Computed values

tetragonal K$_{2}$O$_{7}$SrTa$_{2}$ [I4/mmm] by r²SCAN → volume of the conventional unit cell 344.6 Å³, number of atoms in the cell 24
orthorhombic HgPb$_{3}$Te$_{4}$ [Cmmm] by GGA-PBEsol → volume of the conventional unit cell (16 atoms) 508.6 Å³
orthorhombic GeHf [Pnma] by r²SCAN → volume of the conventional unit cell 145.5 Å³, number of formula units Z 4
NbMoRh6 [P4/mmm] by r²SCAN → volume of the conventional unit cell (8 atoms) 114.0 Å³
LaAlGeN2O2 [P3m1] by GGA-PBEsol → volume of the conventional unit cell (Z = 1) 100.9 Å³
tetragonal SiSn$_{2}$ [I4$_{1}$/amd] by DFT-LDA → volume of the conventional unit cell 267.5 Å³, number of atoms in the cell 12, volume per atom 22.29 Å³
BaAgSeF [P4/nmm] by r²SCANh → volume of the conventional unit cell (Z = 2) 179.6 Å³, volume per atom 22.45 Å³
tetragonal B$_{2}$CoIrSr [I$\bar{4}$m2] by HSE → volume of the conventional unit cell 151.2 Å³, number of atoms in the cell 10
tetragonal FGd$_{4}$Na$_{5}$O$_{16}$Si$_{4}$ [I$\bar{4}$] by r²SCAN → volume of the conventional unit cell (60 atoms) 743.4 Å³
rhombohedral In$_{2}$N [R$\bar{3}$m] by GGA-PBEsol → volume of the conventional unit cell (hexagonal axes, Z = 6) 307.3 Å³, volume per atom 17.07 Å³
tetragonal HfO$_{8}$Si$_{2}$Ti [I$\bar{4}$m2] by GGA-PBEsol → volume of the conventional unit cell 246.2 Å³, number of formula units Z 2
orthorhombic Ag$_{6}$SnZn [Pmm2] by PET-OMAD-S (machine-learned potential) → volume of the conventional unit cell 136.1 Å³, number of atoms in the cell 8, volume per atom 17.02 Å³
tetragonal AlAs$_{4}$B$_{2}$Ga [P$\bar{4}$2m] by DFT-LDA → volume of the conventional unit cell 139.8 Å³, number of formula units Z 1
A15 trivanadium silicide [Pm$\bar{3}$n] by GGA-PBE → volume of the conventional unit cell 104.6 Å³, number of formula units Z 2
hexagonal W$_{2}$Zr [P6$_{3}$/mmc] by GGA-PBEsol → volume of the conventional unit cell 217.9 Å³, number of atoms in the cell 12
Cu3GeTe4 [Pmn21] by r²SCAN+rVV10 → volume of the conventional unit cell 411.7 Å³, number of atoms in the cell 16
tetragonal lanthanum oxybromide [P4/nmm] by optB86b-vdW → volume of the conventional unit cell 126.7 Å³, number of formula units Z 2
tetragonal CaIr$_{2}$Zr$_{2}$ [I4/mmm] by r²SCAN → volume of the conventional unit cell 224.2 Å³, number of atoms in the cell 10, volume per atom 22.42 Å³
hexagonal Li$_{3}$Zn [P6$_{3}$/mmc] by r²SCAN+SOC → volume of the conventional unit cell (8 atoms) 132.9 Å³
monoclinic C$_{4}$H$_{2}$N$_{4}$S$_{4}$ [C2/c] by r²SCAN+rVV10 → volume of the conventional unit cell (Z = 4) 789.6 Å³, volume per atom 14.10 Å³
ordered Ba$_{0.5}$Ca$_{0.5}$SnO$_3$ [Imm2] by SevenNet-0+D3(BJ) (machine-learned potential) → volume of the conventional unit cell 273.0 Å³, number of atoms in the cell 20, volume per atom 13.65 Å³
CuNi2Sn [P4/mmm] by GGA-PBEsol → volume of the conventional unit cell 51.23 Å³, number of atoms in the cell 4
monoclinic Br$_{12}$Ir$_{2}$K$_{3}$Na$_{2}$Rb [Cm] by PET-MAD-S 1.6 (machine-learned potential) → volume of the conventional unit cell 1303 Å³, number of formula units Z 2
monoclinic InPd$_{8}$Te$_{2}$ [C2/m] by r²SCAN → volume of the conventional unit cell (22 atoms) 377.3 Å³, volume per atom 17.15 Å³